r2SCAN+SOC gives SnAg$_2$BaSe$_2$S$_2$ in C2, #5 (remark: The undoped crystal's own electrons and holes change the coefficient by 10 μV/K or more up to 10¹⁸ per cm³ at 900 K, and the second set's often at heavier doping and lower temperature too. Those values hang on the gap, and on giving electrons and holes the same relaxation time. r2SCAN usually makes a gap too narrow. HSE06 gives these bands a gap of 1.10 eV) a thermopower of the undoped material at room temperature assuming DOS-proportional scattering of -455 μV/K, a thermopower of the undoped material at 600 K assuming DOS-proportional scattering of -239 μV/K and a thermopower of the undoped material at 900 K assuming DOS-proportional scattering of -134 μV/K.
DFT (r2SCAN) gives YInAs$_2$O$_8$ in I-4m2, #119 a ratio of bulk to shear moduli (K/G) of 2.38, a longitudinal wave velocity of 6.48 km s⁻¹, a shear wave velocity of 3.36 km s⁻¹, a v$_m$ of 3.76 km s⁻¹, a Debye temperature of 481 K and a theoretical minimum κ$_L$ of 1.4 W/(m·K).
DFT (r2SCAN) gives Zn$_{17}$MgLa in R3m, #160 an Im ε$_{inter}$ at ħω = 3 eV of 13 and an Im ε$_{inter}$ at ħω = 5 eV of 4.1.
r2SCAN+rVV10 predicts that the (110) surface of Ga2BiSb in I-42d has a specific surface energy of 0.60 J/m2.
MACE-MPA-0 (machine-learned potential) predicts that Ga$_2$Mg$_3$O$_6$ in R3m, #160 (-1.6% biaxial strain in the (0001) plane) has a volume per atom of 11.3 A^3/atom.
r2SCAN+rVV10 with HSE06 band edges gives Tb on Sr's site in Sr2ZnP2 in Cmc21 (site 4a at 0 0.03 0, in the growth that favours it most) a ΔH$_f$ (E$_F$ = E$_{VBM}$ + E$_g$/2) of 0.33 eV.
HSE12 gives NiIrWV in Pmmm, #47 a lowest zone-centre optic mode frequency (negative when imaginary) of 141.8 cm-1.
DFT (r2SCAN) gives NpCaO$_4$ in C2/m, #12 an electron effective mass of 9.40 m0.
SevenNet-l3i5 (machine-learned potential) gives Ru$_3$As$_7$P$_5$ in P1, #1 a transverse sound velocity v$_t$ of the polycrystalline aggregate of 2.593 km s⁻¹ and a Debye temperature from elastic constants of 332.2 K.
DFT (r2SCAN) predicts that Pd$_2$UGe$_2$ in I4/mmm, #139 (remark: not the ground state) has a net spin moment of 0.56 μB per atom.
DFT (r2SCAN) predicts that Ag$_5$CuCa$_6$ in Cmmm, #65 has a bulk modulus B$_0$ of 40 GPa.
DFT (r2SCAN) gives the (013) surface of KSbTeO$_6$ in Imma, #74 (remark: may be polar) a specific surface energy of 1.20 J/m2.
PBE0 gives Sc on Hf's site next to Y on Hf's site in HfO2 in Pca21 a pair binding energy (energy released on pairing) for $\mathrm{Sc_{Hf}}$′ + $\mathrm{Y_{Hf}}$′ -> ($\mathrm{Sc_{Hf}}$–$\mathrm{Y_{Hf}}$)′′ of -0.13 eV.
DFT (r2SCAN) gives PdSrLi$_3$ in I4mm, #107 a G-modulus of 11 GPa and a Young's modulus of 28 GPa.
LAK predicts that Hg$_3$BeTe$_4$ in I-42m, #121 (remark: doubtful: it includes the strain energy of another functional's geometry) has an E$_f$ of -0.08 eV per atom.
PBEsol+D3 predicts that a sheet of 4H-PbI2 in P63mc (1 layer) has a surface electron affinity χ of 3.62 eV.
DD-RSH-CAM predicts that a Nb-on-Ti substitution in RbTiO$_5$P in Pna2$_1$, #33 (site 4a at 0.13 0.5 0.57) (remark: further charges may be stable) has a (+/0) thermodynamic transition level above the valence band edge of 4.70 eV.
hybrid DFT (HSE06) gives GdHICl in P-3m1 a computed energy band gap of 4.29 eV.
DD-RSH-CAM with spin-orbit coupling gives Ga$_2$HgSe$_2$ in R-3m, #166 a computed energy band gap of 2.06 eV.
DFT (PBEsol) predicts that Mo$_2$ZrHf in Fm-3m, #225 has a volume per atom of 17.8 A^3/atom.
r2SCAN, from the optical spectrum gives Al$_2$W in P6$_4$22, #181 a plasma frequency of the Drude term of 2.76 eV.
r2SCAN+rVV10 with HSE06 band edges gives a Sr-on-Ag substitution in AgLaCaTe$_3$ in P2$_1$/m, #11 (in the growth that favours it most) a formation energy in the +1 charge state with the Fermi level at the valence band maximum of 1.95 eV and a formation energy in the 0 charge state with the Fermi level at the valence band maximum of 3.17 eV.
r2SCAN+rVV10 gives the 151Eu Mössbauer spectrum of Eu4Sb2O in I4/mmm an average isomer shift relative to EuF$_3$ of -9.7 mm/s.
DFT (r2SCAN) gives RuLaGe$_3$ in I4mm, #107 a R(450 nm) of 50 %, a R(550 nm) of 52 %, a R(633 nm) of 57 % and a R(650 nm) of 58 %.
DFT (r2SCAN) gives Ga$_8$Au$_3$Tb$_3$ in Immm, #71 a resistivity–mean free path product along the worst axis of 41.0 ×10⁻¹⁶ Ω m².
r2SCAN+rVV10 with HSE06 band edges gives H at an interstitial site in P$_2$TeS$_6$ in R3, #146 (remark: further charges may be stable) a (+/-) thermodynamic transition level above the valence band edge of 1.13 eV and a (+/-) thermodynamic transition level below the conduction band edge of 0.86 eV.
DFT (r2SCAN) predicts that InPt$_2$Pu$_2$ in P4/mbm, #127 has a density of states at the Fermi level of 1.02 per eV per atom.
DFT (r2SCAN) gives AlKF$_4$ in P2$_1$/m, #11 (at 300 K) a κ$_L$ ∥ a (within one 100 nm grain) of 1.5 W/(m·K), a b-axis lattice thermal conductivity of a single 100 nm grain of 4.5 W/(m·K) and a phonon thermal conductivity in the c direction inside one 100 nm grain of 3.9 W/(m·K).
DFT (r2SCAN) predicts that the (100) surface of Sc4Zr2Ti3Al19 in Pmmm has a specific surface energy of 1.59 J/m2.
HSE06+SOC gives conduction electrons in Zr$_2$SeS$_3$ in C2/m, #12 a maximum S²σ/τ at room temperature of 14 ×10¹⁰ W/(m K² s), a maximum S²σ/τ at 600 K of 37 ×10¹⁰ W/(m K² s) and a maximum S²σ/τ at 900 K of 57 ×10¹⁰ W/(m K² s).
DFT (r2SCAN) gives a Cu-on-Ga substitution in Ga$_2$S$_2$Te in I4$_1$md, #109 (1 in 16) a ΔE$_{sub}$ of 2.46 eV.
r2SCAN+rVV10 predicts that As2SeS2 in R-3m has a ratio of bulk to shear moduli (K/G) of 1.59, a longitudinal wave velocity of 4.06 km s⁻¹, a shear wave velocity of 2.37 km s⁻¹, a v$_m$ of 2.63 km s⁻¹, a Debye temperature of 283 K and a theoretical minimum κ$_L$ of 0.64 W/(m·K).